Calculated properties

crystal & space group & system & theory & unoccupied surface-state depth (Ec − Ess) [eV] & directionally averaged tensile surface stress [N/m] \\
\hline
(110) Ag2Cu2TeO6 surface & C2/m, #12 & outermost layer Cu, subsurface 2 O & DFT-r2SCAN & 0.36 & -0.5 \\
(0001) CaMg2Bi2 surface & P-3m1, #164 & outermost layer a half-occupied layer of Ca, subsurface Bi & r2SCAN+rVV10 & 0.32 & -0.6 \\
GaAl3O6 & P-1 & (001) surface, ending in Al2O4 over GaAl & DFT-r2SCAN & 0.21 & 3.2 \\
(001) Sr2MnWO6 surface & P21/c, #14 & outermost layer a half-occupied layer of Sr, subsurface O & r2SCAN+U & 0.17 & 0.9 \\
(001) orthorhombic antiperovskite Sr3SiO surface & - & outermost layer 2 Sr, subsurface Sr & r2SCAN+rVV10 & 0.30 & 0.8 \\
(010) SnSO4 surface & P-1, #2 & outermost layer O, subsurface O and Sn & r2SCAN+rVV10 & 0.17 & 1.0 \\